DFT results

formula  symmetry  functional  result
Ge4Sn  I-4m2, No. 119  r2SCAN meta-GGA  unit-cell volume (20 atoms) 503.4 Å³
ZrTa2W8  C2/m  HISS  cell volume 362.7 Å³; number of formula units Z 2; volume per atom 16.49 Å³
SnSiGe2  I-42d  LAK  volume of the conventional unit cell 415.0 Å³; number of formula units Z 4
Pd4SiGe3  Pmm2, No. 25  SevenNet-l3i5 (machine-learned potential)  conventional cell volume 165.8 Å³; number of formula units Z 1
TiCu3LiS4  P-43m, No. 215  HSEsol  cell volume V 162.0 Å³; number of atoms in the cell 9
AlZnAg2Te4  Ama2, No. 40  PET-OMat-S (machine-learned potential)  unit-cell volume 996.5 Å³; number of formula units Z 4
MgK2S2  Ibam, No. 72  HSE06 hybrid DFT  cell volume 556.6 Å³; number of atoms in the cell 20
WNbGaS5  P1, No. 1  r2SCAN+rVV10  cell volume V 1559 Å³; number of atoms in the cell 80; volume per atom 19.49 Å³
CuKSe  Cmcm, No. 63  OFR2  cell volume 318.8 Å³; number of atoms in the cell 12
Al3CuNiPt  P4mm, No. 99  HSE06 hybrid DFT  volume of the conventional unit cell (6 atoms) 78.80 Å³
B1 GeC  -  DFT-LDA  unit cell volume 81.66 Å³; number of atoms in the cell 8
AuNi2Ir  Pmmm, No. 47  DFT (PBE)  volume of the unit cell 54.46 Å³; number of formula units Z 1